At the r2SCAN meta-GGA level, η-AuSn4 (#68) (-0.8% [100] uniaxial strain) (remark: without LO-TO splitting) shows a highest phonon wavenumber at q = 0 (without LO–TO splitting) of 137 cm-1.